First-principles data

r2SCAN predicts that Ba2Au5Si2 (P4/mmm) has a 5p orbital population per Ba atom (occupied states) of 6.0, an occupied Ba 5p band center relative to the Fermi level of -14.30 eV, a 5d orbital population per Au atom (occupied states) of 9.7, an occupied Au 5d band center relative to the Fermi level of -4.93 eV, a 3p orbital population per Si atom (occupied states) of 3.5 and an occupied Si 3p band center relative to the Fermi level of -3.62 eV. r2SCAN+U+rVV10 gives monoclinic Co(O2)F2 (P2/c, No. 13) a 3d orbital population per Co atom (occupied states) of 7.1, an occupied Co 3d band centre relative to the VBM of -2.25 eV, a 2p orbital population per O atom (occupied states) of 3.7, an occupied O 2p band centre relative to the VBM of -4.61 eV, a 2p orbital population per F atom (occupied states) of 5.7 and an occupied F 2p band centre relative to the VBM of -4.13 eV. r2SCAN+rVV10 predicts that SrCaZn2Bi4 (I4mm) has a 3d orbital population per Zn atom (occupied states) of 10, an occupied Zn 3d band center relative to the Fermi level of -7.80 eV, a 6s orbital population per Bi atom (occupied states) of 1.9, an occupied Bi 6s band center relative to the Fermi level of -11.02 eV, a 6p orbital population per Bi atom (occupied states) of 4.1 and an occupied Bi 6p band center relative to the Fermi level of -2.54 eV. r2SCAN+rVV10 predicts that monoclinic Ce4C2IBr4 (C2/m, No. 12) has a 5d orbital population per Ce atom (occupied states) of 1.9, an occupied Ce 5d band center relative to the Fermi level of -3.56 eV, a 4f orbital population per Ce atom (occupied states) of 1.2, an occupied Ce 4f band center relative to the Fermi level of -0.55 eV, a 2p orbital population per C atom (occupied states) of 3.0 and an occupied C 2p band center relative to the Fermi level of -3.80 eV. r2SCAN+rVV10 gives monoclinic Na2PbCeBr8 (P2/m, No. 10) a 6s orbital population per Pb atom (occupied states) of 2.0, an occupied Pb 6s band centre relative to the VBM of -6.67 eV, a 6p orbital population per Pb atom (occupied states) of 1.3, a 5d orbital population per Ce atom (occupied states) of 2.0, a 4f orbital population per Ce atom (occupied states) of 1.0 and an occupied Ce 4f band centre relative to the VBM of -1.78 eV. r2SCAN gives rhombohedral Li8SbS6 (R-3, No. 148) a 5s orbital population per Sb atom (occupied states) of 1.7, an occupied Sb 5s band centre relative to the VBM of -8.91 eV, a 5p orbital population per Sb atom (occupied states) of 2.3, a 3p orbital population per S atom (occupied states) of 5.2 and an occupied S 3p band centre relative to the VBM of -2.29 eV. r2SCAN predicts that orthorhombic ZrPdIn2 (Cmcm, No. 63) has a 5p orbital population per In atom (occupied states) of 2.3 and an occupied In 5p band center relative to the Fermi level of -3.32 eV. r2SCAN predicts that triclinic Na4Sn4(C2O4)3F6 (P-1, No. 2) has a 2p orbital population per O atom (occupied states) of 4.7, an occupied O 2p band centre relative to the VBM of -4.46 eV, a 2p orbital population per F atom (occupied states) of 5.7 and an occupied F 2p band centre relative to the VBM of -4.03 eV.